DFT results

- Ni₂Si₃Y (I4/mmm): r2SCAN Y 4d projected DOS at the Fermi level (states/eV per Y atom) 0.61, Ni 3d projected DOS at the Fermi level (states/eV per Ni atom) 0.53, Si 3p projected DOS at the Fermi level (states/eV per Si atom) 0.28
- Hf3CBi2 (Immm): r2SCAN+rVV10 Hf 5d projected DOS at the Fermi level (states/eV per Hf atom) 0.69, C 2p projected DOS at the Fermi level (states/eV per C atom) 0.082, Bi 6s projected DOS at the Fermi level (states/eV per Bi atom) 0.027, Bi 6p projected DOS at the Fermi level (states/eV per Bi atom) 0.29
- In₂Nb (P4/mmm): r2SCAN Nb 4d projected DOS at the Fermi level (states/eV per Nb atom) 0.64, In 5s projected DOS at the Fermi level (states/eV per In atom) 0.025, In 5p projected DOS at the Fermi level (states/eV per In atom) 0.13
- Sr2PdCuN (P4/mmm): r2SCAN Sr 4d projected DOS at the Fermi level (states/eV per Sr atom) 0.13, Pd 4d projected DOS at the Fermi level (states/eV per Pd atom) 0.009, Cu 3d projected DOS at the Fermi level (states/eV per Cu atom) 0.17, N 2p projected DOS at the Fermi level (states/eV per N atom) 0.31
- Pd2IrSe2 (Ibam): r2SCAN Pd 4d projected DOS at the Fermi level (states/eV per Pd atom) 0.32, Ir 5d projected DOS at the Fermi level (states/eV per Ir atom) 0.44, Se 4p projected DOS at the Fermi level (states/eV per Se atom) 0.27
- GaIr₂LaP (P4/nmm): r2SCAN La 5d projected DOS at the Fermi level (states/eV per La atom) 0.64, La 4f projected DOS at the Fermi level (states/eV per La atom) 0.095, Ir 5d projected DOS at the Fermi level (states/eV per Ir atom) 0.48, Ga 4s projected DOS at the Fermi level (states/eV per Ga atom) 0.045, Ga 4p projected DOS at the Fermi level (states/eV per Ga atom) 0.59, P 3p projected DOS at the Fermi level (states/eV per P atom) 0.29
- AsAuBa₄O (Cmcm): r2SCAN+rVV10 Ba 5d projected DOS at the Fermi level (states/eV per Ba atom) 0.38, Au 5d projected DOS at the Fermi level (states/eV per Au atom) 0.019, As 4s projected DOS at the Fermi level (states/eV per As atom) 0.005, As 4p projected DOS at the Fermi level (states/eV per As atom) 0.087, O 2p projected DOS at the Fermi level (states/eV per O atom) 0.014
- HfTiNb2 (F-43m): r2SCAN Hf 5d projected DOS at the Fermi level (states/eV per Hf atom) 0.90, Ti 3d projected DOS at the Fermi level (states/eV per Ti atom) 1.05, Nb 4d projected DOS at the Fermi level (states/eV per Nb atom) 1.03